Within r²SCAN, ScAgPb in P63mc is found to have a unit-cell volume of 135.8 Å³ and a number of atoms in the cell of 6.

Within r²SCAN, Cu2O5Sr2 in P4/mmm is found to have a unit cell volume (9 atoms) of 110.8 Å³ and a volume per atom of 12.31 Å³.

Within r²SCAN, Al4BaIr in Pmma is found to have a volume of the conventional unit cell of 259.7 Å³ and a number of atoms in the cell of 12.

sapphire (alumina) was studied in PBE, where its unit cell volume (hexagonal axes, 30 atoms) equals 262.6 Å³ and its volume per atom equals 8.755 Å³.

Within PBEsol, PtTa5 in Cmmm is found to have a conventional cell volume of 204.8 Å³, a number of formula units Z of 2 and a volume per atom of 17.06 Å³.

Within r²SCAN, B2Ni2Tc in Pmmm is found to have a cell volume V of 182.0 Å³ and a number of formula units Z of 4.

AsAu5Ni in P4/mmm was studied in BEEF-vdW, where its volume of the conventional unit cell (7 atoms) equals 131.9 Å³ and its volume per atom equals 18.84 Å³.

Within r²SCAN+U, CoO6RuSr2 in C2/m is found to have a unit cell volume of 239.4 Å³, a number of atoms in the cell of 20 and a volume per atom of 11.97 Å³.

Within r²SCAN, BeO9P2W in P2/c is found to have a unit cell volume (26 atoms) of 301.1 Å³.

KBaInP2 in P-4m2 was studied in PET-OMAD-S (machine-learned potential), where its cell volume V (Z = 1) equals 186.6 Å³ and its volume per atom equals 37.32 Å³.

Within HSE06, CuMg2O3 in C2/m is found to have a unit cell volume (Z = 2) of 113.0 Å³.

BaNSnSr2 in P4/mmm was studied in r²SCAN+rVV10, where its volume of the unit cell equals 148.7 Å³, its number of atoms in the cell equals 5 and its volume per atom equals 29.73 Å³.

rocksalt lithium chloride in Fm-3m was studied in PBE, where its unit cell volume equals 136.6 Å³, its number of atoms in the cell equals 8 and its volume per atom equals 17.07 Å³.

Al4Nb3Ti3W2 in I4/mmm was studied in HSE06, where its unit cell volume equals 391.2 Å³ and its number of formula units Z equals 2.

Within HSE06, Hf2O6Ti in P42/mnm is found to have a unit cell volume (18 atoms) of 212.1 Å³.

Within PET-MAD-S 1.6 (machine-learned potential), hcp magnesium is found to have a unit cell volume of 45.53 Å³, a number of atoms in the cell of 2 and a volume per atom of 22.77 Å³.

ordered SrTa0.5Nb0.5NO2 in P4cc was studied in PBEsol, where its cell volume equals 260.6 Å³, its number of atoms in the cell equals 20 and its volume per atom equals 13.03 Å³.

Within r²SCAN, C5Si5Sn6 in P3m1 is found to have a unit-cell volume (Z = 1) of 292.7 Å³.

aluminum fluoride in Pm-3m was studied in r²SCAN+rVV10, where its unit cell volume (4 atoms) equals 46.20 Å³.

Within r²SCAN, SiGe in P3m1 is found to have a cell volume of 128.3 Å³ and a number of formula units Z of 3.

aluminum nitride was studied in rev-vdW-DF2, where its unit cell volume (4 atoms) equals 42.19 Å³.

Within PBE, Al7As3P3Sb in P1 is found to have a unit cell volume of 323.9 Å³, a number of formula units Z of 1 and a volume per atom of 23.13 Å³.

B3C3Ca in P-62m was studied in r²SCAN+rVV10, where its unit-cell volume (7 atoms) equals 83.09 Å³.

ordered LaPtSb0.25As0.75 in Imm2 was studied in r²SCAN, where its volume of the unit cell equals 559.9 Å³ and its number of atoms in the cell equals 24.